DFT-PBEsol run on ordered CaS0.5Te0.5 (R3m) finished: conventional cell volume (hexagonal axes) = 322.2 Å³, number of atoms in the cell = 12
DFT-r2SCAN run on YNi2Ir3 (P6/mmm) finished: conventional cell volume = 93.60 Å³, number of atoms in the cell = 6
CHGNet 0.3.0 (machine-learned potential) run on Fe2TiO5 (Cmcm) finished: conventional cell volume (32 atoms) = 378.4 Å³
MACE-MPA-0+D3(BJ) (machine-learned potential) run on LaSiGeTaO8 (I-4m2) finished: conventional cell volume = 295.9 Å³, number of atoms in the cell = 24